| Compound | Symmetry | Case | Theory | Remark | Result |
|---|---|---|---|---|---|
| CdMnSe2 | Cm, #8 | -0.8% (001) biaxial strain | LDA | - | largest spin moment on one atom 4.039 μB |
| Rb2Mn3S4 | C2/m, #12 | - | r2SCAN | not the ground state | largest spin moment on one atom 4.379 μB |
| CrTi2SiC4 | P3m1, #156 | - | WC | - | largest spin moment on one atom 1.876 μB |
| MnHfF6 | Fm-3m | spins tetrahedral | LDA | - | largest spin moment on one atom 4.553 μB; energy relative to the parallel start -1.790 meV per Mn atom |